compound  symmetry  theory  total spin moment [μB per formula unit]
hexagonal Fe<sub>6</sub>TiGe<sub>4</sub>Si<sub>2</sub>  P6/mmm  HSE06 hybrid DFT  0.29